Crystal & Symmetry & System & Functional & CBM depth below vacuum [eV] \\
\hline
(1 1 2) triclinic SrGa$_2$(P$_2$O$_7$)$_2$ surface & P$\bar{1}$ & terminated by O over a half-occupied layer of O and O, from the bulk band edges & HSE06 hybrid DFT & 3.3 \\